First-principles data

Nb$_3$BaO$_6$ in P6$_3$22
functional: r²SCAN
unit cell volume: 303.6 Å³
number of atoms in the cell: 20
volume per atom: 15.18 Å³

FeRb$_2$Cl$_4$ in I4/mmm
functional: r2SCAN+U
unit-cell volume (Z = 2): 404.2 Å³

C$_{10}$H$_{10}$F$_4$N$_2$Zn in P2$_1$/c
functional: rVV10
cell volume V: 1035 Å³
number of formula units Z: 4
volume per atom: 9.585 Å³

Li2TaSbO6 in R3
functional: GGA-PBEsol
unit cell volume (hexagonal axes, Z = 3): 313.3 Å³
volume per atom: 10.44 Å³

EuYF5 in P4/nbm
functional: r²SCAN
volume of the conventional unit cell: 182.7 Å³
number of formula units Z: 2
volume per atom: 13.05 Å³

PbSn$_3$Cl$_8$ in Cm
functional: GGA-PBEsol
unit cell volume: 677.9 Å³
number of atoms in the cell: 24
volume per atom: 28.25 Å³

ordered Ga$_{0.5}$Al$_{1.5}$NAs in Cmm2
functional: HSE
unit cell volume: 253.2 Å³
number of atoms in the cell: 16

Sc5Ge3 in P63/mcm
functional: vdW-DF2
unit cell volume: 340.3 Å³
number of atoms in the cell: 16
volume per atom: 21.27 Å³

Si(SeO3)2 in P21/c
functional: GGA-PBE
unit cell volume: 245.7 Å³
number of atoms in the cell: 18

In$_{11}$Ni$_6$La$_5$ in Cmmm
functional: r²SCAN
unit cell volume: 966.2 Å³
number of atoms in the cell: 44

omega-phase titanium
functional: spline MEAM (force field)
volume of the unit cell: 51.72 Å³
number of atoms in the cell: 3
volume per atom: 17.24 Å³

CrMoSi$_2$ in P2$_1$
functional: CHGNet 0.3.0 (machine-learned potential)
conventional cell volume (Z = 2): 107.3 Å³
volume per atom: 13.42 Å³

GaInAg$_6$ in R$\bar{3}$
functional: r²SCAN
cell volume V (hexagonal axes): 440.9 Å³
number of formula units Z: 3

PbAu$_4$SiSb$_4$ in Amm2
functional: GGA-PBEsol
unit cell volume: 499.1 Å³
number of atoms in the cell: 20

Bi2S3 in R-3m
functional: PBE+D3(BJ)
conventional cell volume (hexagonal axes, Z = 3): 381.8 Å³

FeTa$_3$Zr$_2$ in R$\bar{3}$m
functional: MACE-MPA-0 (machine-learned potential)
volume of the conventional unit cell (hexagonal axes): 333.4 Å³
number of atoms in the cell: 18